First-principles data

PtCoO2 (space group R-3m) / HISS / cell volume V (hexagonal axes): 120.7 Å³ / number of formula units Z: 3
MnVO3 (space group P-1) / DFT-r2SCAN / cell volume V (Z = 2): 103.7 Å³
Y$_3$ScHf$_4$Ag$_4$ (space group Cm) / HSEsol / cell volume V: 533.6 Å³ / number of atoms in the cell: 24 / volume per atom: 22.23 Å³
LiCl (space group P6$_3$mc) / DFT-PBE / cell volume V: 83.67 Å³ / number of atoms in the cell: 4